DFT results

Calculations on C7H12ClNO6 in P-1 with r2SCAN+rVV10 yield a hole mass mh at 3° off the b-axis of 8.7 m_e and a hole mass 16° off the ab-plane normal of 18 m_e.
With r2SCAN+U, we obtain for chromous phosphate in P1̄ a hole mass mh at 2° off the b-axis of 4.7 m_e and a hole mass 4° off the bc-plane normal of 9.1 m_e.
With DFT (r2SCAN), we obtain for titania in Pnma a hole effective mass along the b axis of 1.9 m_e, a hole effective mass along the c axis of 4.0 m_e and a hole eff. mass (a direction) of 7.5 m_e. In the lab, TiO2 (anatase, I41/amd) shows a hole mass of 0.8 m_e.
Calculations on CsBS₃O₁₁ in P2₁/c with DFT (r2SCAN) yield a hole effective mass along the b axis of 49 m_e.
Calculations on PaLuSr₂O₆ in P2₁/c with DFT (r2SCAN) yield a hole effective mass along the b axis of 1.3 m_e, a hole effective mass at 8° from the a axis of 1.5 m_e and a hole mass 8° off the ab-plane normal of 2.0 m_e.
Calculations on PuBa₂RbO₆ in P2₁/c with DFT (r2SCAN) yield a hole effective mass along the b axis of 4.2 m_e, a hole effective mass at 4° from the a axis of 4.6 m_e and a hole mass 4° off the ab-plane normal of 5.3 m_e.
With DFT (r2SCAN), we obtain for Cu₂CaSrO₄ in I4/mmm an effective mass of holes in the a–b plane of 0.31 m_e.
With DFT (r2SCAN), we obtain for calcium zirconium oxide in R3̄c an effective mass of holes in the a–b plane of 2.4 m_e and a hole effective mass along the c axis of 1.5 m_e.
With r2SCAN+rVV10, we obtain for InBa₁₁As₉ in Iba2 a hole eff. mass (a direction) of 0.32 m_e, a hole effective mass along the b axis of 0.87 m_e and a hole effective mass along the c axis of 1.0 m_e.
Calculations on Rb₅H₃Cl₂ in C2/m with r2SCAN+rVV10 yield a hole effective mass along the b axis of 3.3 m_e, a hole mass 2° off the bc-plane normal of 6.8 m_e and a hole effective mass mh* at 2° from [001] of 22 m_e.
With r2SCAN+rVV10, we obtain for MoW₂Se₄S₂ in P3m1 an effective mass of holes in the a–b plane of 0.85 m_e and a hole effective mass along the c axis of 2.5 m_e.
With r2SCAN+rVV10, we obtain for NpYNa₂Se₄ in P2/m a hole effective mass along the b axis of 0.25 m_e.